{"formula": "Rb2BaFeCrO8", "sg": "R3m", "xc": "r2SCAN, contact part", "Bhf at Fe (Fermi contact term) [T]": 7.0}